Calculated properties

| formula | space group | functional | refractive index for polarisation parallel to the a-axis | index of refraction for b-polarized light | refractive index for light polarized along the c axis |
|---|---|---|---|---|---|
| AgBaO9P3 | P212121, no. 19 | DFT-r2SCAN | 1.632 | 1.633 | 1.639 |